First-principles data

Task: estimate the r²SCAN result for MnFe5Al6 in C2/m.
Answer: magnetic moment 0.00 μB/atom

Q: What does GGA-PBEsol give for a (110)-oriented surface of Nb4CrN5 in I4/m, tetragonal (thickness t = 9.7 Å)?
A: The magnetic moment is 0.17 μB/atom.

Q: What does r²SCAN give for UPd5Al2 in I4/mmm, tetragonal (remark: the magnetic order is undecided)?
A: The magnetic moment is 0.32 μB/atom.

Task: estimate the r²SCAN result for Pd3PbSn5 in P4/nmm, tetragonal.
Answer: magnetic moment 0.00 μB/atom

Task: estimate the r2SCAN+U+rVV10 result for RbTiSn2Cl8 in P-1, triclinic.
Answer: magnetic moment 0.08 μB/atom

Task: estimate the r²SCAN result for Ce3Pd4Si4 in Immm, orthorhombic.
Answer: magnetic moment 0.00 μB/atom

Q: What does r2SCAN+rVV10 give for PtUSe4 in P2/m?
A: The magnetic moment is 0.00 μB/atom.

Task: estimate the r²SCAN result for Na4Pd3IrO8 in C2/m, monoclinic.
Answer: magnetic moment 0.06 μB/atom

Q: What does r²SCAN give for ZrMn6GaGe5 in P-6m2, hexagonal?
A: The magnetic moment is 0.00 μB/atom.

Q: What does r²SCAN give for Ho2CN2O2 in P-3m1, trigonal?
A: The magnetic moment is 1.14 μB/atom.

Task: estimate the r2SCAN+rVV10 result for Zn4Al4Sb3AsTe4 in Pm.
Answer: magnetic moment 0.00 μB/atom

Task: estimate the HISS result for CeNiO3 in R-3c.
Answer: magnetic moment 0.40 μB/atom